First-principles data

DFT-r2SCAN run on Ca2MgSn5 [Pbam] finished: field gradient Vzz (Ca) = -0.16 ×10²¹ V/m², field gradient's asymmetry (Ca) = 0.17, quadrupole coupling size (Ca) = 0.155 MHz, highest NQR line (Ca) = 0.033 MHz, field gradient Vzz (Mg) = 0.20 ×10²¹ V/m², field gradient's asymmetry (Mg) = 0.29